Calculated properties

manganese palladium arsenide (MnPdAs) in Pnma, No. 62
functional: r2SCAN
net magnetic moment per f.u.: 4.02 μB

Lu2NiO4 in Fmmm
functional: PBEsol
net magnetic moment: 0.00 μB/formula unit

Co-Ru compound CoRu in P4/nmm, No. 129
functional: PBE
remark: another spin order may be lower
net magnetic moment per f.u.: 1.24 μB

Ge$_{2}$As$_{2}$S in Cc, No. 9
functional: r²SCAN+rVV10
net magnetisation: 0.00 μB per formula unit

VO$_{2}$(B)
functional: r²SCAN+U+rVV10
magnetic moment: 1.00 μB per formula unit

calcium iron nitride (CaFeN$_{2}$) in I$\bar{4}$2d, No. 122
functional: r2SCAN
magnetic moment: 0.00 μB per formula unit

NiSi$_{2}$Sb in P4/nmm, No. 129
functional: r²SCAN+rVV10
magnetic moment per formula unit: 0.00 μB

CsInSb$_{3}$As in Pnma, No. 62
functional: r2SCAN
magnetic moment: 0.00 μB/formula unit

α-Al2S3 in P61
functional: r2SCAN
net magnetic moment: 0.00 μB per formula unit

Ca3B2N4 in Pm-3m
functional: r2SCAN
net moment per formula unit: 0.00 μB

tantalum rhenium boride (Ta$_{7}$Re$_{4}$B$_{4}$) in Immm, No. 71
functional: r2SCAN
net moment: 0.00 μB/formula unit

zirconium ruthenium silicide (Zr$_{4}$RuSi$_{4}$) in C2/m, No. 12
functional: r2SCAN
total magnetic moment: 0.00 μB per formula unit

L12 CrPt3 in Pm-3m
functional: WC
total magnetic moment: 2.68 μB/formula unit

calcium vanadium tungsten oxide (Ca$_{2}$VWO$_{6}$) in P2$_{1}$/c, No. 14
functional: r²SCAN+U
total spin moment per formula unit: 0.00 μB

Ge$_{4}$SbTe$_{5}$ in I4/m, No. 87
functional: r²SCAN+D4
magnetic moment: 0.00 μB per formula unit

sodium iron oxide (NaFeO$_{3}$) in R$\bar{3}$, No. 148
functional: LDA
magnetic moment per formula unit: 0.00 μB

KBiMgIrO6 in R3
functional: HSE06
remark: the magnetic order is undecided
magnetic moment: 0.00 μB per formula unit

Sr$_{2}$ZrGeO$_{6}$ in R$\bar{3}$, No. 148
functional: r2SCAN
magnetic moment per formula unit: 0.00 μB

Co-Cu-Al compound Co$_{2}$CuAl in I4/mmm, No. 139
functional: OFR2
total magnetic moment: 2.39 μB per formula unit

tetragonal DyYV₂O₈ in I4̄m2, No. 119
functional: PBEsol+U
remark: another spin order may be lower
magnetic moment per formula unit: 5.00 μB

K3Mo2Cl9 in R3
functional: r²SCAN+U
total magnetic moment: 0.00 μB per formula unit

TlPbTe$_{2}$Cl$_{2}$ in P4mm, No. 99
functional: r²SCAN+rVV10
total spin moment per formula unit: 0.00 μB

scandium antimonide (Sc$_{2}$Sb) in P4/nmm, No. 129
functional: r2SCAN
total magnetic moment: 0.41 μB per formula unit

SnB$_{2}$CrO$_{6}$ in P$\bar{1}$, No. 2
functional: r2SCAN
net moment: 0.00 μB/formula unit

lutetium aluminum fluoride (LuAlF$_{6}$) in Pn$\bar{3}$, No. 201
functional: r2SCAN
magnetic moment per formula unit: 0.00 μB

Sc-In compound Sc$_{2}$In$_{3}$ in P4/m, No. 83
functional: PBEsol
total magnetic moment: 0.00 μB per formula unit

barium calcium zirconium oxide (BaCa$_{3}$Zr$_{4}$O$_{12}$) in R$\bar{3}$, No. 148
functional: r2SCAN
magnetic moment per formula unit: 0.00 μB

Fe-Pt-Cu compound FePtCu$_{2}$ in I$\bar{4}$m2, No. 119
functional: HSE06
net magnetic moment: 3.74 μB/formula unit

lithium nickel iron oxide (Li$_{4}$Ni$_{2}$Fe$_{5}$O$_{12}$) in P2$_{1}$, No. 4
functional: r²SCAN+U
total spin moment: 8.00 μB/formula unit

copper gold oxide (CuAuO$_{2}$) in R$\bar{3}$m, No. 166
functional: BLYP
remark: doubtful: the run may have ended in a false, metastable or unconverged electronic or spin state
net magnetic moment per f.u.: 0.00 μB

Ca-La-Ir-Al compound CaLaIr$_{3}$Al in P$\bar{6}$m2, No. 187
functional: r2SCAN
total spin moment: 0.00 μB per formula unit

α-Gd$_{2}$S$_{3}$
functional: HSE06
remark: other calculations of this phase find no net moment
magnetic moment: 14.0 μB per formula unit